DFT results

With r²SCAN+rVV10, we obtain for C8H6BrN3O2 (No. 2) an E(VB) − E(VB−1) of 0.17 eV. With r2SCAN, we obtain for Tl2O3 (R-3c) a bulk/shear modulus ratio of 3.59, a compressional wave velocity of 4.12 km/s, a sound velocity vT (shear mode) of 1.86 km/s, a mean sound velocity vm of 2.09 km/s, a Debye characteristic temperature of 256 K and a minimum lattice contribution to the thermal conductivity of 0.74 W/mK.